First-principles data

CoRuZrGe (space group No. 216)
functional: r2SCAN
unit cell volume: 235.0 Å³
number of formula units Z: 4

SrSnSe2 (space group Cm)
functional: PET-OMAD-S (machine-learned potential)
unit cell volume: 227.5 Å³
number of atoms in the cell: 8

C40 tantalum disilicide
functional: revTPSS
unit cell volume: 128.1 Å³
number of formula units Z: 3
volume per atom: 14.23 Å³

SrGaTaO5 (space group C2/c)
functional: HSE06
unit cell volume (32 atoms): 438.7 Å³
volume per atom: 13.71 Å³

Cu3SrO4 (space group No. 223)
functional: r²SCAN+U
unit cell volume: 183.2 Å³
number of formula units Z: 2
volume per atom: 11.45 Å³

Zn4Ni4Sr3 (space group No. 71)
functional: r2SCAN
unit cell volume (Z = 2): 415.6 Å³

Cu4PtNiCo2 (space group No. 99)
functional: SevenNet-0 (machine-learned potential)
unit cell volume (8 atoms): 95.48 Å³

BeLuF5 (space group No. 62)
functional: PBE0
unit cell volume: 355.9 Å³
number of atoms in the cell: 28

η-Sn4Au (space group No. 68)
functional: MACE-MPA-0 (machine-learned potential)
unit cell volume (20 atoms): 524.1 Å³

Ga3YCaO7 (space group No. 35)
functional: r2SCAN
unit cell volume: 634.6 Å³
number of atoms in the cell: 48

FeMgZnH6 (space group No. 216)
functional: MACE-MPA-0+D3(BJ) (machine-learned potential)
unit cell volume: 239.5 Å³
number of formula units Z: 4
volume per atom: 6.652 Å³

CaScO5As (space group No. 15)
functional: r2SCAN
unit cell volume (32 atoms): 416.0 Å³

rock-salt BaO (space group Fm-3m)
functional: PBEsol
unit cell volume: 165.4 Å³
number of atoms in the cell: 8

Hf4C3O (space group Cmmm)
functional: HISS
unit cell volume (Z = 2): 195.5 Å³

Co2Rh3 (space group Immm)
functional: r2SCAN
unit cell volume (Z = 2): 128.2 Å³

NbZnF6 (space group No. 71)
functional: r2SCAN
unit cell volume (Z = 2): 254.5 Å³

VHfO3 (space group No. 148)
functional: r²SCAN+U
unit cell volume (hexagonal axes, 30 atoms): 355.5 Å³
volume per atom: 11.85 Å³

ZnCuNi4 (space group No. 65)
functional: r2SCAN
unit cell volume: 132.1 Å³
number of formula units Z: 2

Ga9Ru5La2 (space group No. 139)
functional: r2SCAN
unit cell volume (Z = 2): 531.2 Å³

V4Zn2O9 (space group No. 15)
functional: r²SCAN+U
unit cell volume: 619.8 Å³
number of formula units Z: 4

Ca3N2 (tricalcium dinitride) (space group No. 2)
functional: PBEsol
unit cell volume: 554.1 Å³
number of atoms in the cell: 30
volume per atom: 18.47 Å³

Zn2LaBaSi2 (space group No. 164)
functional: HSE06
unit cell volume: 148.6 Å³
number of formula units Z: 1

W3N (space group P6322)
functional: WC
unit cell volume (8 atoms): 105.7 Å³

Fe8Ir (space group C2/m)
functional: MACE-MPA-0 (machine-learned potential)
unit cell volume: 221.7 Å³
number of atoms in the cell: 18